Within rMS-RPBEl, purple plague (AuAl2) [Fm-3m] is found to have a cell volume V of 219.7 Å³, a number of atoms in the cell of 12 and a volume per atom of 18.31 Å³.

Within HSE06, cubic perovskite BaThO3 is found to have a cell volume V of 95.10 Å³ and a number of formula units Z of 1.

orthorhombic Cs2Th3Ir7Si7 [Amm2] was studied in r2SCAN+rVV10, where its cell volume V equals 883.1 Å³ and its number of atoms in the cell equals 38.

TiNbMoAl3Si3 [Fdd2] was studied in r²SCAN, where its cell volume V (Z = 8) equals 1074 Å³.

cubic GdPt3 [Pm-3m] was studied in PBEsol, where its cell volume V equals 67.93 Å³ and its number of formula units Z equals 1.

trigonal PtAuPb2 [P-3m1] was studied in r²SCAN, where its cell volume V (Z = 1) equals 96.23 Å³.

monoclinic FeNi2Te4 [C2/m] was studied in r2SCAN+rVV10, where its cell volume V equals 274.9 Å³ and its number of atoms in the cell equals 14.

Within SevenNet-0 (machine-learned potential), orthorhombic HfSn2 [Cmcm] is found to have a cell volume V of 277.2 Å³ and a number of atoms in the cell of 12.

Within CHGNet 0.3.0 (machine-learned potential), hexagonal FeS [P6_3/mmc] is found to have a cell volume V (4 atoms) of 48.33 Å³ and a volume per atom of 12.08 Å³.

Within r²SCAN, trigonal Rb2LiRhH6 [P-3m1] is found to have a cell volume V of 150.8 Å³ and a number of atoms in the cell of 10.

monoclinic Hf2SiN4 [Cc] was studied in PBE, where its cell volume V equals 332.7 Å³ and its number of atoms in the cell equals 28.

Within WC, cubic perovskite BaSnO3 is found to have a cell volume V of 71.80 Å³ and a number of formula units Z of 1.

Within r²SCAN, orthorhombic TaNbW2Al12 [Pmmm] is found to have a cell volume V of 244.2 Å³ and a number of formula units Z of 1.

monoclinic IrRu4Ni3 [P2/m] was studied in r2SCAN+rVV10, where its cell volume V (Z = 1) equals 100.3 Å³ and its volume per atom equals 12.54 Å³.

La5LuIn2 [Pmmm] was studied in r²SCAN, where its cell volume V (Z = 1) equals 252.6 Å³.

rhombohedral Gd4SiS3 [R-3m] was studied in r²SCAN, where its cell volume V (hexagonal axes, Z = 3) equals 552.5 Å³.